DFT results

Calculations on an interstitial H atom in powellite (CaMoO<sub>4</sub>) with HSE06 yield a ZPL energy for hole capture by the 0 charge state of 3.71 eV, an E<sub>rel</sub> (h⁺ capture at q = 0) of 1.07 eV, an average phonon energy ⟨ħω⟩ for hole trapping at a defect of charge 0 of 80 meV, a Huang–Rhys factor S (lower bound, hole capture, q = 0) of 13.4, a classical barrier height E<sub>b</sub> for nonradiative h⁺ capture at q = 0 of 1.62 eV and a photoluminescence peak energy for radiative recombination of a valence-band hole with the defect in charge state 0 of 2.64 eV.
Calculations on Al on Ti's site in Ag2TiF6 (P42/mnm) with r2SCAN with HSE06 band edges (remark: further charges may be stable) yield a ZPL energy for electron capture by the 0 charge state of 2.53 eV, a relaxation energy E<sub>rel</sub> (electron capture, initial charge 0) of 1.11 eV, an average phonon energy ⟨ħω⟩ for electron trapping at a defect of charge 0 of 50 meV, a lower bound on the HR factor for electron capture at charge 0 of 22.2, a classical nonradiative multiphonon (NMP) barrier for electron capture in charge state 0 of 0.46 eV and an emission peak energy for radiative electron capture in charge state 0 of 1.43 eV.
Calculations on Te on Sb's site in α-AgSbS2 (C2/c) with r2SCAN with HSE06 band edges yield a ZPL energy for electron capture by the 0 charge state of 1.12 eV, a relaxation energy E<sub>rel</sub> (electron capture, initial charge 0) of 0.77 eV, an average phonon energy ⟨ħω⟩ for electron trapping at a defect of charge 0 of 15 meV and a classical nonradiative multiphonon (NMP) barrier for electron capture in charge state 0 of 0.04 eV.
Calculations on N on O's site in C12H10MgO5S (C2/c) (site 8f at 0.02 0.24 0.97) with r2SCAN+rVV10 with HSE06 band edges yield a ZPL energy for electron capture by the 0 charge state of 2.56 eV, a relaxation energy E<sub>rel</sub> (electron capture, initial charge 0) of 0.77 eV, an average phonon energy ⟨ħω⟩ for electron trapping at a defect of charge 0 of 113 meV, an emission peak energy for radiative electron capture in charge state 0 of 1.79 eV and a 300 K emission peak width (FWHM) for capture of a CBM electron by the 0 charge state of 0.70 eV.
With r2SCAN+rVV10 with HSE06 band edges, we obtain for the Te self-interstitial in Na<sub>14</sub>Mg<sub>2</sub>Te<sub>9</sub> (P-3, trigonal) (remark: further charges may be stable) a ZPL energy for hole capture by the -1 charge state of 2.08 eV, an E<sub>rel</sub> (h⁺ capture at q = -1) of 0.89 eV, a photoluminescence peak energy for radiative recombination of a valence-band hole with the defect in charge state -1 of 1.19 eV and a spectral width of the emission at T = 300 K (h⁺ capture, initial q = -1) of 0.51 eV.
With r2SCAN+rVV10 with HSE06 band edges, we obtain for substitutional F on the Se site in SiSe<sub>2</sub> (I4/mcm, tetragonal) a ZPL energy for hole capture by the -1 charge state of 1.75 eV, an E<sub>rel</sub> (h⁺ capture at q = -1) of 0.78 eV, an average phonon energy ⟨ħω⟩ for hole trapping at a defect of charge -1 of 29 meV, a classical barrier height E<sub>b</sub> for nonradiative h⁺ capture at q = -1 of 0.31 eV, a photoluminescence peak energy for radiative recombination of a valence-band hole with the defect in charge state -1 of 0.98 eV and a spectral width of the emission at T = 300 K (h⁺ capture, initial q = -1) of 0.50 eV.
With r2SCAN with HSE06 band edges, we obtain for substitutional N on the O site in ScTaO<sub>4</sub> (Pnc2, orthorhombic) (site 4c at 0.34 0.74 0.56) (remark: further charges may be stable) a ZPL energy for electron capture by the 0 charge state of 3.44 eV, a relaxation energy E<sub>rel</sub> (electron capture, initial charge 0) of 1.21 eV, an average phonon energy ⟨ħω⟩ for electron trapping at a defect of charge 0 of 56 meV, a lower bound on the HR factor for electron capture at charge 0 of 21.7 and an emission peak energy for radiative electron capture in charge state 0 of 2.23 eV.
Calculations on substitutional S on the F site in Ba<sub>2</sub>Y(CO<sub>3</sub>)<sub>2</sub>F<sub>3</sub> (Pbcn, orthorhombic) (site 8d at 0.09 0.15 0.58) with r2SCAN with HSE06 band edges (remark: further charges may be stable) yield a ZPL energy for electron capture by the 0 charge state of 4.63 eV, a relaxation energy E<sub>rel</sub> (electron capture, initial charge 0) of 1.03 eV, an average phonon energy ⟨ħω⟩ for electron trapping at a defect of charge 0 of 53 meV, a lower bound on the HR factor for electron capture at charge 0 of 19.3, a classical nonradiative multiphonon (NMP) barrier for electron capture in charge state 0 of 3.14 eV and an emission peak energy for radiative electron capture in charge state 0 of 3.60 eV.
Calculations on substitutional Cl on the O site in GeSi<sub>3</sub>O<sub>8</sub> (P3<sub>2</sub>21, trigonal) (site 6c at 0.06 0.85 0.56) with r2SCAN with HSE06 band edges yield a ZPL energy for hole capture by the 0 charge state of 4.28 eV, an E<sub>rel</sub> (h⁺ capture at q = 0) of 2.39 eV, an average phonon energy ⟨ħω⟩ for hole trapping at a defect of charge 0 of 48 meV, a classical barrier height E<sub>b</sub> for nonradiative h⁺ capture at q = 0 of 0.37 eV, a photoluminescence peak energy for radiative recombination of a valence-band hole with the defect in charge state 0 of 1.89 eV and a spectral width of the emission at T = 300 K (h⁺ capture, initial q = 0) of 0.93 eV.
Calculations on interstitial S in CsPrS2 (R-3m) with r2SCAN+rVV10 with HSE06 band edges yield a ZPL energy for electron capture by the +2 charge state of 2.22 eV, a relaxation energy E<sub>rel</sub> (electron capture, initial charge +2) of 1.25 eV, an emission peak energy for radiative electron capture in charge state +2 of 0.98 eV and a 300 K emission peak width (FWHM) for capture of a CBM electron by the +2 charge state of 0.63 eV.
With HSE06, we obtain for substitutional Au on the Hf site in monoclinic HfO<sub>2</sub> a ZPL energy for hole capture by the -2 charge state of 3.25 eV, an E<sub>rel</sub> (h⁺ capture at q = -2) of 1.27 eV, an average phonon energy ⟨ħω⟩ for hole trapping at a defect of charge -2 of 64 meV, a Huang–Rhys factor S (lower bound, hole capture, q = -2) of 20.0, a classical barrier height E<sub>b</sub> for nonradiative h⁺ capture at q = -2 of 0.77 eV and a photoluminescence peak energy for radiative recombination of a valence-band hole with the defect in charge state -2 of 1.97 eV.
Calculations on substitutional vanadium on the Zn site in BaLa<sub>2</sub>ZnS<sub>5</sub> (I4/mcm, tetragonal) with r2SCAN with HSE06 band edges (remark: further charges may be stable) yield a ZPL energy for hole capture by the 0 charge state of 1.47 eV, an E<sub>rel</sub> (h⁺ capture at q = 0) of 0.22 eV, a photoluminescence peak energy for radiative recombination of a valence-band hole with the defect in charge state 0 of 1.25 eV and a spectral width of the emission at T = 300 K (h⁺ capture, initial q = 0) of 0.25 eV.
With r2SCAN with HSE06 band edges, we obtain for an Os-on-Mg antisite in LiMg<sub>4</sub>Os<sub>2</sub>H<sub>13</sub> (P6<sub>3</sub>/mmc, hexagonal) (site 4e at 0 0 0.15) (remark: further charges may be stable) a ZPL energy for electron capture by the +1 charge state of 2.56 eV, a relaxation energy E<sub>rel</sub> (electron capture, initial charge +1) of 0.76 eV, an emission peak energy for radiative electron capture in charge state +1 of 1.80 eV and a 300 K emission peak width (FWHM) for capture of a CBM electron by the +1 charge state of 0.62 eV.
With r2SCAN+rVV10 with HSE06 band edges, we obtain for a Se-on-Hg antisite in HgZn<sub>3</sub>Se<sub>4</sub> (Pmn2<sub>1</sub>, orthorhombic) (remark: further charges may be stable) a ZPL energy for hole capture by the -2 charge state of 1.36 eV, an E<sub>rel</sub> (h⁺ capture at q = -2) of 0.47 eV, an average phonon energy ⟨ħω⟩ for hole trapping at a defect of charge -2 of 15 meV, a Huang–Rhys factor S (lower bound, hole capture, q = -2) of 32.4, a classical barrier height E<sub>b</sub> for nonradiative h⁺ capture at q = -2 of 0.41 eV and a photoluminescence peak energy for radiative recombination of a valence-band hole with the defect in charge state -2 of 0.88 eV.
Calculations on Si on Al's site in CuAlTe2 (I-42d) with r2SCAN+rVV10 with HSE06 band edges yield a ZPL energy for hole capture by the 0 charge state of 1.23 eV, an E<sub>rel</sub> (h⁺ capture at q = 0) of 0.20 eV, an average phonon energy ⟨ħω⟩ for hole trapping at a defect of charge 0 of 21 meV, a Huang–Rhys factor S (lower bound, hole capture, q = 0) of 9.5, a classical barrier height E<sub>b</sub> for nonradiative h⁺ capture at q = 0 of 1.36 eV and a photoluminescence peak energy for radiative recombination of a valence-band hole with the defect in charge state 0 of 1.03 eV.
With r2SCAN with HSE06 band edges, we obtain for substitutional Dy on the Al site in Rh2O3(II)-type Al<sub>2</sub>O<sub>3</sub> a ZPL energy for electron capture by the +1 charge state of 6.16 eV, a relaxation energy E<sub>rel</sub> (electron capture, initial charge +1) of 1.59 eV, an average phonon energy ⟨ħω⟩ for electron trapping at a defect of charge +1 of 76 meV, a lower bound on the HR factor for electron capture at charge +1 of 21.0, a classical nonradiative multiphonon (NMP) barrier for electron capture in charge state +1 of 3.27 eV and an emission peak energy for radiative electron capture in charge state +1 of 4.56 eV.
Calculations on a vacant Ba site in Ba<sub>2</sub>GaNbO<sub>6</sub> (Fm-3m, cubic) with r2SCAN with HSE06 band edges yield a ZPL energy for electron capture by the -1 charge state of 4.02 eV, a relaxation energy E<sub>rel</sub> (electron capture, initial charge -1) of 0.94 eV, an average phonon energy ⟨ħω⟩ for electron trapping at a defect of charge -1 of 52 meV, a lower bound on the HR factor for electron capture at charge -1 of 18.1, a classical nonradiative multiphonon (NMP) barrier for electron capture in charge state -1 of 2.53 eV and an emission peak energy for radiative electron capture in charge state -1 of 3.08 eV.
Calculations on Se on Cd's site in Cd4SeS3 (R3m) (site 3a at 0 0 0.5) with r2SCAN+rVV10 with HSE06 band edges (remark: further charges may be stable) yield a ZPL energy for electron capture by the +1 charge state of 1.34 eV, a relaxation energy E<sub>rel</sub> (electron capture, initial charge +1) of 0.58 eV, an average phonon energy ⟨ħω⟩ for electron trapping at a defect of charge +1 of 23 meV, a lower bound on the HR factor for electron capture at charge +1 of 24.8, a classical nonradiative multiphonon (NMP) barrier for electron capture in charge state +1 of 0.24 eV and an emission peak energy for radiative electron capture in charge state +1 of 0.75 eV.
Calculations on substitutional Mg on the Al site in gahnite (ZnAl<sub>2</sub>O<sub>4</sub>) with r2SCAN with HSE06 band edges (remark: further charges may be stable) yield a ZPL energy for electron capture by the 0 charge state of 4.92 eV, a relaxation energy E<sub>rel</sub> (electron capture, initial charge 0) of 0.88 eV, an average phonon energy ⟨ħω⟩ for electron trapping at a defect of charge 0 of 74 meV, a lower bound on the HR factor for electron capture at charge 0 of 11.8, a classical nonradiative multiphonon (NMP) barrier for electron capture in charge state 0 of 4.66 eV and an emission peak energy for radiative electron capture in charge state 0 of 4.04 eV.
Calculations on Zr on La's site in La3Ga5SnO14 (P321) with r2SCAN with HSE06 band edges (remark: By its imaginary polar vibration the perfect crystal would distort at 0 K, and these numbers are for the undistorted form) yield a ZPL energy for electron capture by the +2 charge state of 4.33 eV, a relaxation energy E<sub>rel</sub> (electron capture, initial charge +2) of 1.50 eV, an average phonon energy ⟨ħω⟩ for electron trapping at a defect of charge +2 of 54 meV, a lower bound on the HR factor for electron capture at charge +2 of 27.6, a classical nonradiative multiphonon (NMP) barrier for electron capture in charge state +2 of 1.34 eV and an emission peak energy for radiative electron capture in charge state +2 of 2.83 eV.
Calculations on the S self-interstitial in GeSb<sub>4</sub>S<sub>7</sub> (P2<sub>1</sub>/m, monoclinic) with r2SCAN+rVV10 with HSE06 band edges (remark: further charges may be stable) yield a ZPL energy for electron capture by the +2 charge state of 1.04 eV and a classical nonradiative multiphonon (NMP) barrier for electron capture in charge state +2 of 0.00 eV.
Calculations on interstitial Cu in alpha-TeO2 (P41212) with HSE06 yield a ZPL energy for electron capture by the +2 charge state of 2.65 eV, a relaxation energy E<sub>rel</sub> (electron capture, initial charge +2) of 1.03 eV, an average phonon energy ⟨ħω⟩ for electron trapping at a defect of charge +2 of 53 meV, a classical nonradiative multiphonon (NMP) barrier for electron capture in charge state +2 of 0.65 eV, an emission peak energy for radiative electron capture in charge state +2 of 1.63 eV and a 300 K emission peak width (FWHM) for capture of a CBM electron by the +2 charge state of 0.62 eV.
With r2SCAN with HSE06 band edges, we obtain for interstitial Rb in RbZr2(PO4)3 (R-3c) (remark: further charges may be stable) a ZPL energy for hole capture by the 0 charge state of 5.04 eV, an E<sub>rel</sub> (h⁺ capture at q = 0) of 1.15 eV, an average phonon energy ⟨ħω⟩ for hole trapping at a defect of charge 0 of 98 meV, a classical barrier height E<sub>b</sub> for nonradiative h⁺ capture at q = 0 of 3.29 eV, a photoluminescence peak energy for radiative recombination of a valence-band hole with the defect in charge state 0 of 3.89 eV and a spectral width of the emission at T = 300 K (h⁺ capture, initial q = 0) of 0.81 eV.
With r2SCAN+rVV10 with HSE06 band edges, we obtain for substitutional Cr on the Sr site in Sr<sub>5</sub>SeS<sub>4</sub> (C2/m, monoclinic) (site 4i at 0.2 0 0.8) a ZPL energy for electron capture by the +1 charge state of 1.72 eV and an average phonon energy ⟨ħω⟩ for electron trapping at a defect of charge +1 of 23 meV.